DFT results

formula	symmetry	case	theory	remark	result
bixbyite In2O3	-	(C_O–C_O) defect complex	HSE06	C_O–C_O(+8) is lower with its parts further apart; C_O–C_O(+8) may not be converged; C_O(+6) may not be converged; a level of C_O–C_O may be missing	binding energy Eb for Fermi level at the host's own trapped hole's level (energy cost of separating the pair) -9.14 eV
Al4Fe3Mn2	P-3m1	-	r2SCAN	-	mass density 5.44 g/cm^3; energy above the lowest-energy combination of other phases 50 meV per atom; E_coh 4.10 eV per atom; D(EF) 0.50 per eV per atom
YLu3Zr2P6	Amm2	-	PBEsol	doubtful: it relaxed to a cell whose proportions differ from the given one's by over 8%	average DOS within approximately ±0.4 eV of the Fermi level 0.265 states/eV per atom; GH 76.44 GPa; isotropic Young's modulus in the Voigt–Reuss–Hill (VRH) scheme 186.7 GPa; highest zone-center phonon frequency of the computed cell 351.0 cm-1; mixing energy relative to Y2ZrP3 and Lu2ZrP3 in the I4/mmm structure 3.374 meV per atom; isotropic Poisson ratio (VRH) 0.221
Er2WO6	P2/c	-	r2SCAN	-	elastic constant C44 91.5 GPa; elastic constant C55 96.9 GPa; elastic constant C66 66.3 GPa; elastic constant C15 -6.2 GPa; elastic constant C25 -11.3 GPa; elastic constant C35 -26.9 GPa
TaSe3	P21/m	at 600 K	r2SCAN+rVV10	-	frequency below which phonons contribute 50% of κL in 100 nm grains 47 cm-1; frequency below which phonons contribute 90% of κL in 100 nm grains 155 cm-1
lammerite (Cu3As2O8)	-	-	r2SCAN+U	-	Néel point 19 K; TMF 38 K; paramagnetic Curie–Weiss temperature -43 K
ZnBeGe2As4	I-4	-	r2SCAN+SOC	The undoped crystal's own electrons and holes change the coefficient by 10 μV/K or more up to 10¹⁸ per cm³ at 900 K, and the second set's often at heavier doping and lower temperature too. Those values hang on the gap, and on giving electrons and holes the same relaxation time. r2SCAN usually makes a gap too narrow. HSE06 gives these bands a gap of 1.20 eV	Seebeck coefficient Sa of the undoped material at 600 K -169 μV/K; Seebeck coefficient Sa of the undoped material at 900 K -97 μV/K; intrinsic Seebeck coefficient along the c axis at 600 K -28 μV/K; intrinsic Seebeck coefficient along the c axis at 900 K 24 μV/K
MnBiSbO6	P-31c	at 300 K	r2SCAN+U	-	phonon frequency at which cumulative κ_lat reaches 50% of the total 65 cm-1; phonon frequency at which cumulative κ_lat reaches 90% of the total 296 cm-1
Al3Mo	C2/m	electron carriers	HSE06+SOC	-	Seebeck coefficient at 300 K and a carrier concentration of 1e+18 cm⁻³ -153 μV/K; Seebeck coefficient at 300 K and a carrier concentration of 1e+19 cm⁻³ -159 μV/K; Seebeck coefficient at 300 K and a carrier concentration of 1e+20 cm⁻³ -49 μV/K
Sr3CaSn4O12	Pm	at 600 K	r2SCAN	-	cubic anharmonic force as a percentage of the harmonic force at classical thermal displacements 21; percentage of the inverse lifetime of heat-carrying phonons due to four-phonon collisions 17; percentage of lattice thermal conductivity from wave-like tunnelling 30
InPr3O	Pm-3m	-	r2SCAN+rVV10	-	shear modulus G 47 GPa; modulus of elasticity in tension 118 GPa
Cr2NiGeO6	R3	-	r2SCAN+U and HSE06	signs depend on the cell's orientation	piezoelectric constant e11 -0.11 C/m2; piezoelectric constant e14 0.07 C/m2; piezoelectric constant e15 -0.35 C/m2; piezoelectric constant e22 -0.19 C/m2; piezoelectric constant e31 -0.34 C/m2; piezoelectric constant e33 -0.22 C/m2
Hf2CSb	P63/mmc	-	PBEsol	-	lowest optical-branch frequency at the BZ center (negative for an imaginary mode) 59.00 cm-1
Pd6Sr3As4P2	Immm	-	r2SCAN	-	ωp 3.86 eV; square root of the mean-square Fermi velocity 5.53 ×10⁵ m/s; bulk resistivity × electron mean free path 19.1 ×10⁻¹⁶ Ω m²; plasma frequency along the direction where it is lowest 2.32 eV; largest intraband plasma frequency 4.88 eV; ρλ product along the best axis 12.9 ×10⁻¹⁶ Ω m²
WNi4Cu	C2/m	-	r2SCAN	-	saturation magnetization 0.099 T; spin polarisation at the Fermi level -12 %
Fe11MoC4	P1	-	r2SCAN	-	shortest Fe–C bond length 1.98 Å; shortest Mo–C bond length 2.10 Å
WTiO4	Cmmm	-	r2SCAN+U	-	calculated lowest direct bandgap 0.90 eV
tetragonal Mo5Ge3(110)/tetragonal TaAs(001) stack, lattice match 2	-	-	r2SCAN+rVV10	-	shortest film–substrate distance 2.59 Å
TiSi contact to Si(001), with segregated Sn	-	-	r2SCAN	-	interface energy per unit area 1.56 J m⁻²
Rh6WMg	P4/mmm	-	r2SCAN	-	absorption cross section per unit volume of a small sphere in water from 400 to 700 nm 7.5 μm²/μm³; absorption cross section per unit volume of a small sphere in water from 700 to 1350 nm 2.7 μm²/μm³
K2Si2O5	Cc	point defect H_i	DD-RSH-CAM	-	(1-/1+) level relative to the valence band maximum 6.65 eV; (1-/1+) level's depth below the conduction band minimum 2.42 eV
CrAg6SiO8	I41/amd	-	r2SCAN+SOC	The undoped crystal's own electrons and holes change the coefficient by 10 μV/K or more up to 10²⁰ per cm³ at 300 K, up to 10²⁰ at 600 K and up to 10²¹ at 900 K, and the second set's often at heavier doping and lower temperature too. Those values, of which some even have their sign reversed, hang on the gap, and on giving electrons and holes the same relaxation time. r2SCAN can close a real gap. HSE06 gives these bands a gap of 0.68 eV	equilibrium electron-hole pair density of the undoped crystal at 300 K 4.9e+19 per cm³; equilibrium electron-hole pair density of the undoped crystal at 600 K 1e+20 per cm³; equilibrium electron-hole pair density of the undoped crystal at 900 K 1.7e+20 per cm³
PbSe4 (0 0 1) surface	P1	-	r2SCAN+rVV10	-	γ_surf 0.1 J m⁻²
Ta2Ni2Mg2O9	P-3c1	-	r2SCAN+U shifted to the HSE06 gap	-	n(E ⊥ c) at 589 nm 2.06; refractive index nc at 589 nm 2.01
ordered Hg0.8Cd0.2F2	I4/m	-	r2SCAN	-	shortest Cd–F bond length 2.35 Å; shortest Hg–F bond length 2.39 Å
amorphous Ge25Si6Te41Se28	-	-	r2SCAN+rVV10	a learned potential made the glass; this method failed its lab check; its conductivities tend to be low	κAF at 100 K 0.118 W m-1 K-1; κAF at 150 K 0.123 W m-1 K-1; κAF at 200 K 0.125 W m-1 K-1; κAF at 250 K 0.126 W m-1 K-1; κAF at 400 K 0.127 W m-1 K-1; κAF at 500 K 0.127 W m-1 K-1
SnCdAg2STe3	Cm	-	PBEsol	-	ΔHf -0.2 eV per atom
BiTi2Sc2Sb	I4mm	-	r2SCAN	-	per-atom electron population of the occupied Bi(6p) states 4.0; EF-referenced center of mass of the occupied Bi 6p partial DOS -3.39 eV; per-atom electron population of the occupied Sb(5s) states 1.5; EF-referenced center of mass of the occupied Sb 5s partial DOS -10.22 eV; per-atom electron population of the occupied Sb(5p) states 4.0; EF-referenced center of mass of the occupied Sb 5p partial DOS -3.48 eV
In8Ni3La3	C2/m	-	r2SCAN	-	electronic DOS at the Fermi energy 0.52 per eV per atom
Ga2CrS4	P-1	-	r2SCAN+rVV10	-	average phonon wavenumber 222 cm-1; first-moment Debye temperature 426 K; widest phononic band gap 34 cm-1; vibrational energy at 0 K 41.3 meV per atom; cV(298 K) 0.489 J g⁻¹ K⁻¹
CuIr2Rh2	P-3m1	-	r2SCAN	-	CIELAB lightness L* 88; CIELAB a* 1; CIELAB b* 4; CIELAB chroma C* 4
wurtzite ZnO	P63mc	S on O's site next to Si on Zn's site	HSE06	-	binding energy Eb for Fermi energy at mid-gap (energy cost of separating the pair) -0.64 eV; binding energy Eb for Fermi energy at the conduction band edge (energy cost of separating the pair) -0.64 eV; binding energy Eb for neutral defects (energy cost of separating the pair) -0.64 eV